DFT results

When SrLi3P2 [C2/m, No. 12] is calculated with r2SCAN meta-GGA, the formation energy is -0.96 eV/atom.
When Ga2Al2SbAs3 [Pmm2, No. 25] is calculated with GFN1-xTB (tight binding), the lowest optical phonon at the zone centre (negative if imaginary) is 11.92 cm⁻¹.